crystal  space group  method  result
HfTiB$_4$  P6/mmm  LAK  unit-cell volume 56.09 Å³; number of atoms in the cell 6
Cd$_3$BaO$_4$  Cmmm  DFT (PBEsol)  volume of the conventional unit cell 235.2 Å³; number of formula units Z 2